Simulation summary

[r2SCAN+rVV10] YHfZrSiOx glass (Y:Hf:Zr:Si = 55:20:20:5) (remark: a learned potential made the glass; this method failed its lab check; its conductivities tend to be low): Allen-Feldman thermal conductivity (100 K) = 0.461 W/(m K), Allen-Feldman thermal conductivity (150 K) = 0.633 W/(m K), Allen-Feldman thermal conductivity (200 K) = 0.750 W/(m K), Allen-Feldman thermal conductivity (250 K) = 0.830 W/(m K), Allen-Feldman thermal conductivity (400 K) = 0.951 W/(m K), Allen-Feldman thermal conductivity (500 K) = 0.986 W/(m K)
[r2SCAN+rVV10] ZnSiOx glass (Zn:Si = 70:30) (remark: a learned potential made the glass; this method failed its lab check; its conductivities tend to be low): Allen-Feldman thermal conductivity (100 K) = 0.402 W/(m K), Allen-Feldman thermal conductivity (150 K) = 0.508 W/(m K), Allen-Feldman thermal conductivity (200 K) = 0.576 W/(m K), Allen-Feldman thermal conductivity (250 K) = 0.623 W/(m K), Allen-Feldman thermal conductivity (400 K) = 0.701 W/(m K), Allen-Feldman thermal conductivity (500 K) = 0.727 W/(m K)
[r2SCAN+rVV10] TaSrOx glass (Ta:Sr = 61:39) (remark: a learned potential made the glass; this method failed its lab check; its conductivities tend to be low): Allen-Feldman thermal conductivity (100 K) = 0.339 W/(m K), Allen-Feldman thermal conductivity (150 K) = 0.432 W/(m K), Allen-Feldman thermal conductivity (200 K) = 0.498 W/(m K), Allen-Feldman thermal conductivity (250 K) = 0.545 W/(m K), Allen-Feldman thermal conductivity (400 K) = 0.625 W/(m K), Allen-Feldman thermal conductivity (500 K) = 0.650 W/(m K)
[r2SCAN+rVV10] amorphous In51Sn29Zn12Ge8 oxide (remark: a learned potential made the glass; this method failed its lab check; its conductivities tend to be low): Allen-Feldman thermal conductivity (100 K) = 0.432 W/(m K), Allen-Feldman thermal conductivity (150 K) = 0.567 W/(m K), Allen-Feldman thermal conductivity (200 K) = 0.659 W/(m K), Allen-Feldman thermal conductivity (250 K) = 0.722 W/(m K), Allen-Feldman thermal conductivity (400 K) = 0.819 W/(m K), Allen-Feldman thermal conductivity (500 K) = 0.848 W/(m K)
[r2SCAN+rVV10] HfScOx glass (Hf:Sc = 57:43) (remark: a learned potential made the glass; this method failed its lab check; its conductivities tend to be low): Allen-Feldman thermal conductivity (600 K) = 1.09 W/(m K)
[r2SCAN+rVV10] ZrBiTiOx glass (Zr:Bi:Ti = 50:25:25) (remark: a learned potential made the glass; this method failed its lab check; its conductivities tend to be low): Allen-Feldman thermal conductivity (100 K) = 0.389 W/(m K), Allen-Feldman thermal conductivity (150 K) = 0.563 W/(m K), Allen-Feldman thermal conductivity (200 K) = 0.692 W/(m K), Allen-Feldman thermal conductivity (250 K) = 0.783 W/(m K), Allen-Feldman thermal conductivity (400 K) = 0.925 W/(m K), Allen-Feldman thermal conductivity (500 K) = 0.968 W/(m K)
[r2SCAN+rVV10] amorphous Si88K12 oxide (remark: a learned potential made the glass; the cells have voids; this method failed its lab check; its conductivities tend to be low): Allen-Feldman thermal conductivity (100 K) = 0.417 W/(m K), Allen-Feldman thermal conductivity (150 K) = 0.574 W/(m K), Allen-Feldman thermal conductivity (200 K) = 0.684 W/(m K), Allen-Feldman thermal conductivity (250 K) = 0.763 W/(m K), Allen-Feldman thermal conductivity (400 K) = 0.905 W/(m K), Allen-Feldman thermal conductivity (500 K) = 0.957 W/(m K)
[r2SCAN+rVV10] Sn–Ge–Te glass (12 at.% Sn, 22 at.% Ge and 66 at.% Te) (remark: a learned potential made the glass; this method failed its lab check; its conductivities tend to be low): Allen-Feldman thermal conductivity (600 K) = 0.150 W/(m K)
[r2SCAN+rVV10] HfScOx glass (Hf:Sc = 65:35) (remark: a learned potential made the glass; this method failed its lab check; its conductivities tend to be low): Allen-Feldman thermal conductivity (100 K) = 0.405 W/(m K), Allen-Feldman thermal conductivity (150 K) = 0.576 W/(m K), Allen-Feldman thermal conductivity (200 K) = 0.705 W/(m K), Allen-Feldman thermal conductivity (250 K) = 0.798 W/(m K), Allen-Feldman thermal conductivity (400 K) = 0.944 W/(m K), Allen-Feldman thermal conductivity (500 K) = 0.988 W/(m K)
[r2SCAN+rVV10] In-Zn-Ga-O glass (cation ratio In:Zn:Ga = 55:39:6) (remark: a learned potential made the glass; this method failed its lab check; its conductivities tend to be low): Allen-Feldman thermal conductivity (600 K) = 0.858 W/(m K)
[r2SCAN+rVV10] AlHfSiOx glass (Al:Hf:Si = 46:32:22) (remark: a learned potential made the glass; this method failed its lab check; its conductivities tend to be low): Allen-Feldman thermal conductivity (600 K) = 1.01 W/(m K)
[r2SCAN+rVV10] As–Te–Se glass (15 at.% As, 34 at.% Te and 51 at.% Se) (remark: a learned potential made the glass; this method failed its lab check; its conductivities tend to be low): Allen-Feldman thermal conductivity (100 K) = 0.130 W/(m K), Allen-Feldman thermal conductivity (150 K) = 0.135 W/(m K), Allen-Feldman thermal conductivity (200 K) = 0.137 W/(m K), Allen-Feldman thermal conductivity (250 K) = 0.138 W/(m K), Allen-Feldman thermal conductivity (400 K) = 0.140 W/(m K), Allen-Feldman thermal conductivity (500 K) = 0.140 W/(m K)